KSnAs (space group P3m1) by LDA → conventional cell volume 88.62 Å³, number of atoms in the cell 3, volume per atom 29.54 Å³
orthorhombic platinum monosilicide by PBEsol → unit cell volume 118.7 Å³, number of formula units Z 4, volume per atom 14.84 Å³